Computed values

r²SCAN+rVV10 predicts that monoclinic Bi4TeS5 [Cm, monoclinic] has a total magnetic moment of 0.00 μB/formula unit.